Crystal; Symmetry; Theory; Result
Ni2TiSi2; I4/mmm, No. 139; MACE-MPA-0 (machine-learned potential); unit cell volume (Z = 2) 131.2 Å³
Zn3Ni4; R-3, No. 148; DFT (r2SCAN); cell volume (hexagonal axes, 42 atoms) 478.0 Å³